Calculated properties

Q: What does PET-MAD-S 1.6 (machine-learned potential) give for CaYSe2 (R-3m)?
A: The unit cell volume (hexagonal axes, Z = 3) is 297.9 Å³.

Task: estimate the r²SCAN+rVV10 result for tetragonal Na2HgSnTe4 (I-4).
Answer: unit cell volume 596.3 Å³ and number of atoms in the cell 16

Task: estimate the PET-OMat-S (machine-learned potential) result for trigonal Cd3ZnSeTe3 (P3m1).
Answer: unit cell volume 263.9 Å³ and number of formula units Z 1

Q: What does DFT (PBEsol) give for tetragonal ScZrP2 (P4/mmm)?
A: The unit cell volume (Z = 1) is 71.76 Å³.

Task: estimate the optB88-vdW result for orthorhombic Re3B (Cmcm).
Answer: unit cell volume 201.4 Å³ and number of atoms in the cell 16

Task: estimate the DFT (PBE) result for orthorhombic WMoO6 (Cmmm).
Answer: unit cell volume 732.1 Å³ and number of atoms in the cell 48

Q: What does r²SCAN+rVV10 give for rhombohedral K3Cu3As2 (R-3m)?
A: The unit cell volume (hexagonal axes, Z = 3) is 570.9 Å³ and the volume per atom is 23.79 Å³.

Task: estimate the DFT (PBEsol) result for triclinic K3Pb2Cl8 (P-1).
Answer: unit cell volume 486.7 Å³ and number of atoms in the cell 13

Q: What does HSE12s give for tetragonal Mg2Y2ZnAu3 (I4mm)?
A: The unit cell volume is 330.6 Å³ and the number of formula units Z is 2.

Q: What does DFT-LDA give for RhCo3 (Imm2)?
A: The unit cell volume (8 atoms) is 87.85 Å³.

Q: What does r2SCAN meta-GGA give for Ag2S (Cmce)?
A: The unit cell volume (Z = 4) is 225.5 Å³.

Task: estimate the DFT-LDA result for trigonal Na2CoGaO4 (P-3m1).
Answer: unit cell volume 75.71 Å³ and number of atoms in the cell 8

Task: estimate the r²SCAN+rVV10 result for monoclinic SbAsSe4 (P21).
Answer: unit cell volume 649.0 Å³ and number of atoms in the cell 24

Q: What does r²SCAN+rVV10 give for Tl3YS3 (P21/m)?
A: The unit cell volume (Z = 2) is 397.3 Å³.

Task: estimate the r²SCAN+rVV10 result for LiFeSn2O6 (R3) (remark: not the ground state).
Answer: unit cell volume (hexagonal axes) 331.2 Å³ and number of formula units Z 3

Q: What does r2SCAN meta-GGA give for SrAuBi (F-43m)?
A: The unit cell volume is 363.4 Å³ and the number of formula units Z is 4.

Task: estimate the r2SCAN meta-GGA result for orthorhombic Ca3NbN3 (Cmcm).
Answer: unit cell volume 477.7 Å³ and number of formula units Z 4

Q: What does DFT (PBEsol) give for tetragonal yttrium oxide bromide (YOBr) (P4/nmm)?
A: The unit cell volume is 121.9 Å³ and the number of formula units Z is 2.

Task: estimate the BLYP result for hexagonal chromium gallium carbide (Cr2GaC) (P63/mmc).
Answer: unit cell volume 94.40 Å³ and number of formula units Z 2

Task: estimate the r²SCAN+rVV10 result for CsLiAu2S2 (Cmme).
Answer: unit cell volume 582.7 Å³ and number of formula units Z 4

Q: What does r2SCAN meta-GGA give for orthorhombic Hg2BeTe3 (Imm2)?
A: The unit cell volume is 366.6 Å³ and the number of formula units Z is 2.

Task: estimate the BLYP result for RhIr7 (Fm-3m).
Answer: unit cell volume 489.1 Å³ and number of atoms in the cell 32

Q: What does r²SCAN+SOC give for orthorhombic TaVGe (Fmmm)?
A: The unit cell volume is 373.5 Å³ and the number of formula units Z is 8.

Task: estimate the DFT (PBEsol) result for vacancy-ordered double perovskite Rb2WCl6.
Answer: unit cell volume 956.7 Å³ and number of formula units Z 4

Q: What does HSE06 hybrid DFT give for cubic MgLaGa4 (F-43m)?
A: The unit cell volume (Z = 4) is 500.5 Å³.

Task: estimate the Stillinger-Weber (force field) result for rhombohedral Cd3ZnSe2Te2 (R3m).
Answer: unit cell volume (hexagonal axes) 704.3 Å³ and number of formula units Z 3

Task: estimate the r2SCAN meta-GGA result for orthorhombic GeSiO4 (Ima2).
Answer: unit cell volume 486.2 Å³ and number of formula units Z 4

Task: estimate the r²SCAN+rVV10 result for monoclinic C3H6N7NaO2 (C2/c).
Answer: unit cell volume (152 atoms) 1503 Å³

Q: What does r2SCAN meta-GGA give for cubic BaZn (Pm-3m)?
A: The unit cell volume (2 atoms) is 67.90 Å³.

Q: What does B1WC give for Li6WO6 (R-3)?
A: The unit cell volume (hexagonal axes, Z = 3) is 361.7 Å³ and the volume per atom is 9.274 Å³.

Task: estimate the r2SCAN meta-GGA result for orthorhombic LaInOSe2 (Aem2).
Answer: unit cell volume 463.7 Å³ and number of atoms in the cell 20

Task: estimate the MS-PBEl result for tetragonal LuRu2P2 (I4/mmm).
Answer: unit cell volume 150.6 Å³, number of atoms in the cell 10 and volume per atom 15.06 Å³